First-principles data

| Compound | Space group | System | Method | Remark | P binding energy (one added atom) [eV] | Volume occupied by a single inserted P atom [Å^3] |
|---|---|---|---|---|---|---|
| Ni5B2 | C2/c, monoclinic | interstitial P (P_i) | GGA-PBEsol | with one B atom pushed out of its site | 0.34 | 13.2 |